r²SCAN predicts that triclinic KGaSn$_2$S$_6$ (space group #1) has a volume of the unit cell (10 atoms) of 270.3 Å³ and a volume per atom of 27.03 Å³.
MS1 gives CdSiP$_2$ chalcopyrite a volume of the unit cell of 341.3 Å³, a number of atoms in the cell of 16 and a volume per atom of 21.33 Å³.
r²SCAN gives hexagonal ZrNbMoMn$_3$ (space group #186) a volume of the unit cell (12 atoms) of 190.2 Å³.
r²SCAN predicts that Re2BeSi3 (space group Amm2) has a volume of the unit cell of 147.2 Å³ and a number of formula units Z of 2.